Calculated properties

trigonal ZnMg₈Se₉ (No. 156) by r²SCAN+rVV10 -> volume of the unit cell 1446 Å³, number of atoms in the cell 72
Na2GaAlO4 (I-4) by DFT-HSE06 -> cell volume V 201.9 Å³, number of formula units Z 2, volume per atom 12.62 Å³
trigonal YLuO₃ (No. 156) by BLYP -> unit cell volume (Z = 1) 67.92 Å³
tetragonal Ge₅SSeTe₃ (No. 107) by DFT-PBE -> cell volume 514.6 Å³, number of formula units Z 2, volume per atom 25.73 Å³
hexagonal LiNaO₂ (No. 194) by r²SCAN+D4 -> volume of the conventional unit cell 79.70 Å³, number of formula units Z 2
tetragonal platinum monogermanide (PtGe) (No. 119) by DFT-PBEsol -> cell volume 66.99 Å³, number of atoms in the cell 4, volume per atom 16.75 Å³
Sc2GeSi2 (P4/mbm) by DFT-r2SCAN -> volume of the unit cell (10 atoms) 178.6 Å³
monoclinic Ti₄Sm₂BaO₁₂ (No. 6) by revPBE+D3 -> unit cell volume 2090 Å³, number of atoms in the cell 171
orthorhombic Zn₂HgCdP₂Cl₂ (No. 25) by DFT-PBEsol -> unit cell volume 194.0 Å³, number of formula units Z 1, volume per atom 24.25 Å³
rhombohedral LiNCO (No. 160) by vdW-DF-cx -> unit-cell volume (hexagonal axes) 130.0 Å³, number of formula units Z 3
orthorhombic BiAg₆Li₁₁NaSb₅ (No. 25) by DFT-r2SCAN -> volume of the conventional unit cell 449.5 Å³, number of formula units Z 1, volume per atom 18.73 Å³
monoclinic Ni₃Pt₅Fe₂ (No. 12) by EAM (force field) -> conventional cell volume 254.0 Å³, number of atoms in the cell 20